monoclinic ditin trioxide [P21/c] / LAK / volume of the unit cell 288.3 Å³ / number of atoms in the cell 20
hexagonal La8CoIn3 [P63mc] / r²SCAN / volume of the unit cell (24 atoms) 751.4 Å³
NbMo7 [P4/mmm] / r²SCAN+D3(BJ)+SOC / volume of the unit cell 125.4 Å³ / number of formula units Z 1
trigonal Zn2InSb2 [P-3m1] / OFR2 / volume of the unit cell (Z = 1) 121.6 Å³ / volume per atom 24.33 Å³
tetragonal Sr2RuNbO6 [P4/mmm] / SevenNet-0 (machine-learned potential) / volume of the unit cell (Z = 1) 132.3 Å³
cubic LiPt2Zn [Fm-3m] / r²SCAN / volume of the unit cell (16 atoms) 213.6 Å³
tetragonal ZrNb2N [P4/nmm] / PET-MAD-S 1.6 (machine-learned potential) / volume of the unit cell 122.3 Å³ / number of formula units Z 2 / volume per atom 15.28 Å³
CdPt3 [Pm-3m] / GGA-PBEsol / volume of the unit cell (4 atoms) 63.10 Å³
monoclinic LiHF [C2/m] / PET-MAD-S 1.6 (machine-learned potential) / volume of the unit cell (12 atoms) 107.1 Å³ / volume per atom 8.927 Å³
orthorhombic Sr2HfO4 [Pbca] / HSE / volume of the unit cell (Z = 4) 425.9 Å³ / volume per atom 15.21 Å³
tetragonal MnIrGa2 [I4/mmm] / r²SCAN / volume of the unit cell (8 atoms) 112.6 Å³
hexagonal NbCu5 [P6322] / r²SCAN / volume of the unit cell (12 atoms) 152.8 Å³
MgCuO2 [Amm2] / rev-vdW-DF2 / volume of the unit cell 83.45 Å³ / number of atoms in the cell 8
trigonal PbSi5C3Ge3 [P3m1] / GGA-PBE / volume of the unit cell 208.1 Å³ / number of atoms in the cell 12
MgCdZnP2 [P3m1] / r²SCAN / volume of the unit cell 99.40 Å³ / number of atoms in the cell 5 / volume per atom 19.88 Å³
rhombohedral ordered In0.4Sc0.2Al0.4N [R3m] / MACE-MPA-0 (machine-learned potential) / volume of the unit cell (hexagonal axes, 30 atoms) 406.6 Å³